Calculated properties

* CsOs2B2 (I4/mmm), wavelength: 633, thickness: 10: r2SCAN contrast of the reflectance between polarisations at 633 nm 7 points